Calculated properties

[SevenNet-l3i5 (machine-learned potential)] tetragonal SrNbPS₂ in P4/mmm: lowest optical phonon at the zone centre (negative if imaginary) = 14.76 cm⁻¹
[r2SCAN+U+rVV10 shifted to the HSE06 gap] rhombohedral NaLi₂VBr₆ in R3: calculated onset above band gap = 0.09 eV, onset of direct absorption at 10 per μm = 4.30 eV, direct absorption at 589 nm = 0.00 per μm, efficiency of an ideal solar cell 0.5 μm thick by direct absorption = 9.3 %
[spin-polarised G0W0 from HSE06 (with r2SCAN+U's spin-orbit coupling added)] orthorhombic FeAlCrO₄ in Imma: splitting of the conduction edge between the spins by G0W0 from HSE06 with spin-orbit coupling = 0.25 eV, band gap by G0W0 from HSE06 with spin-orbit coupling = 3.63 eV, margin from the conduction edge up to the lowest empty d level by G0W0 from HSE06 with spin-orbit coupling = 0.00 eV
[MACE-MPA-0 (machine-learned potential)] monoclinic La₂Zn₃Cd₅ in C2: volume = 24.0 Å³/atom
[DFT (r2SCAN)] orthorhombic RhTi₆N₄ in Cmcm: electrons per atom (filled shells, Rh 4d) = 8.3, band centre from the Fermi level (filled shells, Rh 4d) = -3.38 eV, electrons per atom (filled shells, Ti 3d) = 2.6, band centre from the Fermi level (filled shells, Ti 3d) = -3.05 eV, electrons per atom (filled shells, N 2p) = 4.2, band centre from the Fermi level (filled shells, N 2p) = -5.45 eV
[r2SCAN+rVV10] CrMn2I6 in C2/m, +0.5% biaxial strain in the (001) plane: largest spin moment on one atom = 4.483 μB, energy relative to the unstrained cell = 0.316 meV/atom, mean in-plane stress, positive in tension = 0.321 GPa
[r2SCAN+rVV10] orthorhombic SrPtBi in Pnma: unscreened plasma energy of free electrons = 3.08 eV, least unscreened plasma energy over polarisations = 2.51 eV, lowest plasmon = 12.04 eV, sunlight absorbed by an opaque piece = 53 %, daylight through a 10 nm film = 31 %, width of hyperbolic range = 0.00 eV
[hybrid DFT (HSE06)] monoclinic FeAsP in P2/m: calculated band gap = 1.18 eV